Simulation summary

[HSE06] InS (space group Fm-3m): unit cell volume (8 atoms) = 178.7 Å³, volume per atom = 22.34 Å³
[rVV10] In2Al3Ga3Te4S4 (space group Cm): unit cell volume = 896.5 Å³, number of formula units Z = 2
[SevenNet-0 (machine-learned potential)] Ti3Ir2NiGa2Al (space group Amm2): unit cell volume (Z = 2) = 266.7 Å³
[PBEsol] YTh3C2 (space group R3m): unit cell volume (hexagonal axes, 18 atoms) = 416.7 Å³
[PBEsol+D3(BJ)] Ba3Sr3S2Te2Se2 (space group P2/m): unit cell volume = 391.4 Å³, number of formula units Z = 1
[MACE-MPA-0 (machine-learned potential)] Sr2YRuO6 (space group R-3): unit cell volume (hexagonal axes, Z = 3) = 425.3 Å³, volume per atom = 14.18 Å³
[TPSS] Mg2Zn2STe2Se (space group Pm): unit cell volume (8 atoms) = 217.0 Å³
[PBEsol] Ca2ZrBiO6 (space group P2_1/c): unit cell volume (20 atoms) = 270.7 Å³, volume per atom = 13.53 Å³
[GFN1-xTB (tight binding)] GeSi3 (space group P2_1/m): unit cell volume = 180.2 Å³, number of formula units Z = 2
[r2SCAN] Y3Ru2Te2 (space group R-3m): unit cell volume (hexagonal axes, Z = 3) = 548.5 Å³
[PET-OMat-S (machine-learned potential)] fcc Pd: unit cell volume (4 atoms) = 61.32 Å³
[LDA] rock-salt CaTe (space group Fm-3m): unit cell volume (8 atoms) = 241.8 Å³
[PET-MAD-S 1.6 (machine-learned potential)] YPb2 (space group Cmcm): unit cell volume (Z = 4) = 344.4 Å³
[r2SCAN] V2SnPtS7Te (space group Cm): unit cell volume = 514.1 Å³, number of atoms in the cell = 24
[PBEsol] Cr3TcRu5Ge3 (space group P3m1): unit cell volume (12 atoms) = 157.0 Å³
[LDA] Al2AsP (space group P-4m2): unit cell volume = 84.78 Å³, number of atoms in the cell = 4, volume per atom = 21.20 Å³